- Al₂CuSi₄O₁₂ in P1̄, triclinic: r2SCAN+U+rVV10 interlayer sliding barrier 4.16 meV Å⁻², sliding energy barrier (higher value if there are two interlayer gaps) 4.16 meV Å⁻²
- HgTi in P4/nmm, tetragonal, spin polarization neglected: r2SCAN meta-GGA crystallographic density D_x 10.86 g cm⁻³, atomization energy per atom 2.61 eV per atom, electronic DOS g(E_F) 0.713 per eV per atom
- Ca2NAt in R-3m: r2SCAN meta-GGA N quadrupolar coupling magnitude 0.336 MHz, N NQR frequency ν_NQR (highest line) 0.252 MHz, V_zz(At) 58.5 ×10²¹ V/m², asymmetry parameter of the electric field gradient at At 0.00
- Mo₂WTe₂Se₄ in P3m1, trigonal: r2SCAN+rVV10 cell volume per atom 22.9 Å³/atom
- InZn₂Ag in Cm, monoclinic: r2SCAN meta-GGA imaginary part of the dielectric constant due to interband transitions at 0.5 eV 93, imaginary part of the dielectric constant due to interband transitions at 0.75 eV 45, imaginary part of the dielectric constant due to interband transitions at 1 eV 32, imaginary part of the dielectric constant due to interband transitions at 1.25 eV 26, imaginary part of the dielectric constant due to interband transitions at 1.5 eV 25, imaginary part of the dielectric constant due to interband transitions at 2 eV 22
- Pd₂RhMo in P4mm, tetragonal: r2SCAN meta-GGA imaginary part of the dielectric constant due to interband transitions at 3 eV 20, imaginary part of the dielectric constant due to interband transitions at 5 eV 6.8
- (101̄0)-oriented CrAuTe₂ surface in R3̄m, rhombohedral, slab thickness = 4.6 Å: DFT (PBEsol) work function φ 4.53 eV
- AgGa3As2Se2 in P-4m2, at 600 K: r2SCAN meta-GGA median mean free path of heat-carrying phonons 5.0 nm, median group velocity of heat-carrying phonons 1.7 km/s, median τ of heat-carrying phonons 3.0 ps